Calculated properties

crystal & symmetry & case & method & remark & result \\
\hline
Sr4Hf3TiO12 & P-1 & holes & HSE06 with spin–orbit coupling & - & Seebeck coefficient at 900 K (doping 1e+18 per cm³) 866 μV/K; Seebeck coefficient at 900 K (doping 1e+19 per cm³) 668 μV/K; Seebeck coefficient at 900 K (doping 1e+20 per cm³) 470 μV/K; Seebeck coefficient at 900 K (doping 1e+21 per cm³) 274 μV/K \\
Zn2GeF6 & P-31m, no. 162 & p-type carriers & r²SCAN with spin–orbit coupling & - & Seebeck coefficient at 900 K (doping 1e+18 per cm³) 735 μV/K; Seebeck coefficient at 900 K (doping 1e+19 per cm³) 537 μV/K; Seebeck coefficient at 900 K (doping 1e+20 per cm³) 341 μV/K; Seebeck coefficient at 900 K (doping 1e+21 per cm³) 164 μV/K \\
FeTiTe & F-43m & holes & r²SCAN with spin–orbit coupling & The undoped crystal's own electrons and holes change the coefficient by 10 μV/K or more up to 10¹⁸ per cm³ at 900 K, and the second set's often at heavier doping and lower temperature too. Those values hang on the gap, and on giving electrons and holes the same relaxation time. r2SCAN usually makes a gap too narrow & Seebeck coefficient at 900 K (doping 1e+18 per cm³) 734 μV/K; Seebeck coefficient at 900 K (doping 1e+19 per cm³) 651 μV/K; Seebeck coefficient at 900 K (doping 1e+20 per cm³) 454 μV/K; Seebeck coefficient at 900 K (doping 1e+21 per cm³) 261 μV/K \\
BaSnGe3O9 & P-6c2 & electrons & HSE06 with spin–orbit coupling & - & Seebeck coefficient at 900 K (doping 1e+18 per cm³) -515 μV/K; Seebeck coefficient at 900 K (doping 1e+19 per cm³) -319 μV/K; Seebeck coefficient at 900 K (doping 1e+20 per cm³) -142 μV/K \\
ZrSiSe & P4/nmm, no. 129 & electrons as charge carriers & r²SCAN with spin–orbit coupling & The undoped crystal's own electrons and holes change the coefficient by 10 μV/K or more up to 10²⁰ per cm³ at 300 K, up to 10²¹ at 600 K and up to 10²¹ at 900 K, and the second set's often at heavier doping and lower temperature too. Those values, of which some even have their sign reversed, hang on the overlap, and on giving electrons and holes the same relaxation time. r2SCAN can close a real gap. HSE06 gives these bands no gap & Seebeck coefficient at 900 K (doping 1e+18 per cm³) 15 μV/K; Seebeck coefficient at 900 K (doping 1e+19 per cm³) 14 μV/K; Seebeck coefficient at 900 K (doping 1e+21 per cm³) -54 μV/K \\
ordered Ga0.25Al0.75P & P-43m, no. 215 & electrons as charge carriers & r²SCAN with spin–orbit coupling & - & Seebeck coefficient at 900 K (doping 1e+18 per cm³) -661 μV/K; Seebeck coefficient at 900 K (doping 1e+19 per cm³) -463 μV/K; Seebeck coefficient at 900 K (doping 1e+20 per cm³) -268 μV/K; Seebeck coefficient at 900 K (doping 1e+21 per cm³) -107 μV/K \\
ordered AgInSe1.5S0.5 & C2, no. 5 & p-type carriers & HSE06 with spin–orbit coupling & - & Seebeck coefficient at 900 K (doping 1e+18 per cm³) 678 μV/K; Seebeck coefficient at 900 K (doping 1e+19 per cm³) 485 μV/K; Seebeck coefficient at 900 K (doping 1e+20 per cm³) 297 μV/K; Seebeck coefficient at 900 K (doping 1e+21 per cm³) 142 μV/K \\
YAg3Te3 & R-3 & holes & r²SCAN with spin–orbit coupling & - & Seebeck coefficient at 900 K (doping 1e+18 per cm³) 580 μV/K; Seebeck coefficient at 900 K (doping 1e+19 per cm³) 390 μV/K; Seebeck coefficient at 900 K (doping 1e+20 per cm³) 223 μV/K; Seebeck coefficient at 900 K (doping 1e+21 per cm³) 85 μV/K \\